Q: What does HSE06 give for intermetallic HfZr₄In [Cmmm]?
A: The wavenumber of the lowest-lying optical phonon at the Brillouin zone centre (negative if imaginary) is 101.0 cm⁻¹.

Task: estimate the r2SCAN+rVV10 result for C₈H₁₀Cl₂N₆Zn [C2/c].
Answer: mh* along b 1.2 m_0, hole mass parallel to the c-axis 1.9 m_0 and hole effective mass along a* 18 m_0

Task: estimate the PBEsol result for intermetallic TaMn₂In [P4/mmm] ((100)-layered antiferromagnetic order).
Answer: DOS within ~0.4 eV of EF 0.999 states/eV per atom, largest local magnetic moment (spin contribution) 1.225 Bohr magnetons and energy relative to the FM-initialized state 58.05 meV per Mn atom

Q: What does r2SCAN give for magnesium rhodium nitride (Mg₂Rh₆N) [Fm3̄m]?
A: The formation energy is -0.27 eV/atom.

Q: What does r2SCAN+rVV10 give for amorphous Ge₂₁Si₆Sb₂₈Te₄₅ (remark: a learned potential made the glass)?
A: The density is 5.534 g cm⁻³, the Young's modulus E is 25.373 GPa, the average coordination number is 2.893, the average bond length d_avg is 2.740 Å and the formation energy per atom is 0.055 eV/atom.

Task: estimate the r2SCAN+rVV10 result for strontium yttrium telluride (SrY₂Te₄) [R3̄m].
Answer: formation energy -1.72 eV/atom

Task: estimate the derived from HSE06, and from the study of self-trapping (r2SCAN, with the carrier's self-interaction removed), with any spin-orbit correction result for Ba₄Ce₄O₁₁(O₂) [Pm].
Answer: calculated conduction band minimum relative to the small hole polaron level, with any spin-orbit correction to Eg 2.20 eV

Q: What does r2SCAN+rVV10 give for C₁₄H₁₈Br₂I₂N₂ [P1̄]?
A: The bulk modulus B0 is 10 GPa.

Q: What does PBEsol give for intermetallic Ag₅Al(101̄0) [P6̄2m] (t_film = 17.1 Å)?
A: The work function Φ is 4.29 eV.

Q: What does r2SCAN give for lithium protactinium vanadium oxide (LiPaVO₅) [C2/c]?
A: The average Bader volume per Li atom is 3.6 Å^3, the average Bader volume per Pa atom is 16.1 Å^3, the average Bader volume per V atom is 8.6 Å^3 and the average Bader volume per O atom is 18.5 Å^3.

Q: What does r2SCAN shifted to the HSE06 gap give for lead protactinium oxide (PbPa₂O₆) [P3̄m1]?
A: The direct-transition absorption onset at α = 1 × 10⁴ cm⁻¹ is 3.82 eV, the calculated absorption onset relative to the band gap is 0.02 eV, the direct-transition absorption onset at α = 10 × 10⁴ cm⁻¹ is 4.50 eV, the direct contribution to the absorption coefficient at 589 nm is 0.00 per μm and the ideal solar cell efficiency η (thickness L = 0.5 μm, direct absorption) is 0.2 %.

Task: estimate the PBEsol result for intermetallic CaIrPb₂ [Cmcm] (-2% biaxial strain parallel to (001)).
Answer: DOS within ~0.2 eV of EF 0.500 states/eV per atom, strain energy per atom 4.490 meV/atom and average in-plane normal stress (+ tensile, − compressive) -1.545 GPa

Task: estimate the r2SCAN result for intermetallic Sc₄MgAgIn₂ [R3̄m].
Answer: interband ε2 at 3 eV 9.3 and interband ε2 at 5 eV 7.8

Q: What does r2SCAN give for intermetallic Ca₂Ni₂Zn [C2/c]?
A: The hyperbolic bandwidth is 0.00 eV and the average interband ε₂ between 800 and 2500 nm is 35.

Q: What does r2SCAN give for CdSnTeO₆ [P312]?
A: The phonon thermal conductivity κph in the direction where it is highest, from the Boltzmann equation with r2SCAN at room temperature is 9.41 W/m·K and the relative increase in r²SCAN κ_lat at room temperature on removing phonon-isotope scattering is 2.08 %.

Task: estimate the r2SCAN+rVV10 result for barium calcium magnesium phosphide (BaCaMgP₂) [Cmc2₁].
Answer: bulk modulus B0 49 GPa